When RbInO2 [R-3m] is calculated with HSE06, the cell volume (hexagonal axes, 12 atoms) is 185.8 Å³. When Na3Ti4O8 [#166] is calculated with r²SCAN, the cell volume (hexagonal axes) is 506.7 Å³ and the number of atoms in the cell is 45. We ran CHGNet 0.3.0 (machine-learned potential) on NaLaZr2O6 [Pmma] and found that its cell volume is 277.8 Å³ and its number of formula units Z is 2. We ran PBEsol+D3 on Zn2CdO3 [#36] and found that its cell volume (Z = 4) is 311.0 Å³. When MgScNi [#123] is calculated with r²SCAN, the cell volume (Z = 2) is 105.8 Å³ and the volume per atom is 17.64 Å³. When Mo2SSe3 [#156] is calculated with LDA, the cell volume is 113.7 Å³ and the number of formula units Z is 1. We ran r²SCAN on ThPtC6 [P-3m1] and found that its cell volume is 204.8 Å³, its number of atoms in the cell is 16 and its volume per atom is 12.80 Å³. We ran PET-MAD-S 1.6 (machine-learned potential) on lithium [#166] and found that its cell volume (hexagonal axes) is 64.09 Å³ and its number of atoms in the cell is 3. When Ge7Si [#156] is calculated with GFN1-xTB (tight binding), the cell volume (8 atoms) is 192.2 Å³ and the volume per atom is 24.02 Å³. When HfZrTiN3 [#12] is calculated with r²SCAN, the cell volume (Z = 4) is 266.0 Å³. We ran vdW-DF-cx on beta-yttrium trialuminide and found that its cell volume (hexagonal axes, Z = 9) is 690.6 Å³. We ran PET-OMat-S (machine-learned potential) on wurtzite cadmium telluride and found that its cell volume (Z = 2) is 145.5 Å³.